formula & system & method & result & expt. \\
\hline
epsilon-cobalt monosilicide & double counting: fixed, bands: pbesol, kelvin: 600 & PBEsol+DMFT at 600 K with a fixed double counting, paramagnetic & paramagnetic DMFT band gap 0.0 eV; effective mass enhancement from dynamical mean-field theory 1.32; DMFT-calculated electronic heat capacity coefficient per f.u. 1.0 mJ/(mol K²); largest dynamically screened local magnetic moment along a single axis in the paramagnetic phase (DMFT) 0.08 μB; maximum instantaneous local moment along a single axis (DMFT) 1.32 μB & CoSi (P213): Sommerfeld coefficient 1.3 mJ/(mol K²) \\
C49 titanium disilicide & - & PBEsol+DMFT at 600 K with a fixed double counting, paramagnetic & paramagnetic DMFT band gap 0.0 eV; effective mass enhancement from dynamical mean-field theory 1.12; DMFT-calculated electronic heat capacity coefficient per f.u. 1.9 mJ/(mol K²); maximum instantaneous local moment along a single axis (DMFT) 1.64 μB; largest dynamically screened local magnetic moment along a single axis in the paramagnetic phase (DMFT) 0.06 μB & band gap 0 eV (C49, metallic, no gap); TiSi2 (face-centred orthorhombic, Fddd): Sommerfeld coefficient 3.36 mJ/(mol K²) (single crystal, low-temperature heat capacity) \\